Calculated properties

Crystal & Space group & Case & Method & Remark & Result \\
\hline
rhombohedral SbI3 & R-3 & Cr on Sb's site & DD-RSH-CAM & - & trap level E$_t$ − E$_v$ (0/−1) 0.74 eV; trap depth E$_c$ − E$_t$ (0/−1) 2.19 eV \\
HgMgTe$_2$ & I$\bar{4}$2d & Hg self-interstitial & r2SCAN+rVV10 with HSE06 band edges & further charges may be stable & trap level E$_t$ − E$_v$ (+2/0) 0.78 eV; trap depth E$_c$ − E$_t$ (+2/0) 0.85 eV \\
alpha-quartz SiO$_2$ & - & complex of H in an interstitial position and the O self-interstitial & HSE06 & - & trap level E$_t$ − E$_v$ (+1/0) 2.29 eV; trap depth E$_c$ − E$_t$ (+1/0) 5.49 eV; trap level E$_t$ − E$_v$ (0/−1) 2.77 eV; trap depth E$_c$ − E$_t$ (0/−1) 5.01 eV \\
LiAlGe & F-43m & interstitial H & r2SCAN with HSE06 band edges & - & trap level E$_t$ − E$_v$ (+1/−1) 0.18 eV; trap depth E$_c$ − E$_t$ (+1/−1) 0.24 eV \\
MgPSeS2 & C2/m & Se vacancy & DD-RSH-CAM & - & trap level E$_t$ − E$_v$ (+2/+1) 0.49 eV; trap depth E$_c$ − E$_t$ (+2/+1) 3.59 eV; trap level E$_t$ − E$_v$ (+1/0) 0.68 eV; trap depth E$_c$ − E$_t$ (+1/0) 3.41 eV \\
GaCdAsS & R3m & Ga monovacancy & r2SCAN with HSE06 band edges & - & trap level E$_t$ − E$_v$ (+3/+1) 0.52 eV; trap depth E$_c$ − E$_t$ (+3/+1) 0.87 eV; trap level E$_t$ − E$_v$ (−2/−3) 1.26 eV; trap depth E$_c$ − E$_t$ (−2/−3) 0.12 eV \\
KNaSmTaO5 & P4/nmm & Na vacancy & HSE06 & 4f levels left out & trap level E$_t$ − E$_v$ (+3/+2) 0.29 eV; trap depth E$_c$ − E$_t$ (+3/+2) 4.78 eV \\
BaSbO$_4$B & Pnma & substitutional La on the Ba site & HSE06 & - & trap level E$_t$ − E$_v$ (+1/−1) 3.71 eV; trap depth E$_c$ − E$_t$ (+1/−1) 1.13 eV \\
Hf7TiO16 & P1 & Al on Ti's site & DD-RSH-CAM & - & trap level E$_t$ − E$_v$ (0/−1) 1.87 eV; trap depth E$_c$ − E$_t$ (0/−1) 4.06 eV \\
CsSbPo$_2$ & P2$_1$/c & substitutional Mg on the Sb site & r2SCAN+rVV10 with HSE06 band edges & - & trap level E$_t$ − E$_v$ (+1/−1) 0.36 eV; trap depth E$_c$ − E$_t$ (+1/−1) 0.39 eV \\
monoclinic HfO$_2$ & P2$_1$/c & complex of substitutional C on the O site and substitutional W on the Hf site & HSE06 & the host may rearrange around C_O–W_Hf(+4); C_O–W_Hf can rearrange into a lower defect & trap level E$_t$ − E$_v$ (+4/+2) 2.22 eV; trap depth E$_c$ − E$_t$ (+4/+2) 3.47 eV \\
InSiO$_3$ & P$\bar{3}$1m & O monovacancy & HSE06 & further charges may be stable & trap level E$_t$ − E$_v$ (+2/0) 2.46 eV; trap depth E$_c$ − E$_t$ (+2/0) 1.89 eV \\
Au$_2$Sr$_4$BaO$_8$ & I4/mmm & substitutional N on the O site & r2SCAN with HSE06 band edges & - & trap level E$_t$ − E$_v$ (+1/0) 1.20 eV; trap depth E$_c$ − E$_t$ (+1/0) 1.82 eV; trap level E$_t$ − E$_v$ (0/−1) 2.25 eV; trap depth E$_c$ − E$_t$ (0/−1) 0.77 eV \\
CaC$_2$O$_4$ & Pmna & C monovacancy, Wyck. 4h, x/a = 0, y/b = 0.43, z/c = 0.93 & HSE06 & - & trap level E$_t$ − E$_v$ (+2/+1) 0.01 eV; trap depth E$_c$ − E$_t$ (+2/+1) 4.92 eV; trap level E$_t$ − E$_v$ (+1/0) 1.17 eV; trap depth E$_c$ − E$_t$ (+1/0) 3.76 eV; trap level E$_t$ − E$_v$ (0/−1) 4.11 eV; trap depth E$_c$ − E$_t$ (0/−1) 0.82 eV \\
MgSi2B12 & Pnma & Si vacancy, site 4c at 0.08 0.25 0.87 & HSE06 & - & trap level E$_t$ − E$_v$ (−2/−3) 2.03 eV; trap depth E$_c$ − E$_t$ (−2/−3) 0.61 eV \\
Cd2ZnSe2S & Cmc21 & Li on Cd's site & r2SCAN+rVV10 with HSE06 band edges & further charges may be stable & trap level E$_t$ − E$_v$ (0/−1) 0.16 eV; trap depth E$_c$ − E$_t$ (0/−1) 1.86 eV \\